Computed values

When Ba2SrTe3 in P-3m1 is calculated with HSE06, the calculated band gap is 2.33 eV.
When ordered TlI₀.₈Br₀.₂ in Immm, No. 71 is calculated with HSE06, the calculated band gap is 2.57 eV.
When Sr₂BiCrO₆ in C2/m, No. 12 is calculated with HSE06, the calculated band gap is 1.94 eV.
When Ga₄AlBP₄Sb₂ in Cm, No. 8 is calculated with HSEsol, the calculated band gap is 1.43 eV.
When Lu₂Hf₂O₇ (lutetium hafnate) in C2/m, No. 12 is calculated with DD-RSH-CAM with spin-orbit coupling, the calculated band gap is 7.42 eV.
When Na₂TlRuCl₈ in P2/m, No. 10 is calculated with HSE06, the calculated band gap is 1.89 eV.
We ran HSE06 on SrTeS₃ in Pnma, No. 62 and found that its calculated band gap is 2.46 eV.
We ran PBEsol0+SOC on LiCa2AgCl6 in R3 and found that its calculated band gap is 5.85 eV.
We ran r2SCAN on Y₂PdGa₇ in P4mm, No. 99 and found that its calculated band gap is 0.00 eV.
We ran PBEsol on Cu2CdSiS2Te2 in Fmm2 and found that its calculated band gap is 0.34 eV.
When Ag2HgPbSe2Te2 in Fmm2 is calculated with PBEsol, the calculated band gap is 0.00 eV.
When Cs₂HgGeSe₄ in I4̄2m, No. 121 (ε = -3.6% along [110], all other strain components zero) is calculated with PBEsol, the calculated band gap is 1.39 eV.